DFT results

crystal	symmetry	functional	static ε$_{r}$
Cs$_{3}$BS$_{3}$	P6$_{3}$/m, hexagonal	DFT (PBEsol)	4.0
Ca$_{2}$MgPAs	Cmc2$_{1}$, orthorhombic	r2SCAN meta-GGA	14.5
Ca$_{3}$Cu$_{2}$O$_{5}$	Immm, orthorhombic	PBEsol+U	16.5